When WMoSn (I4/mmm) is calculated with HSE06 hybrid DFT, the unit-cell volume is 221.6 Å³, the number of formula units Z is 4 and the volume per atom is 18.47 Å³.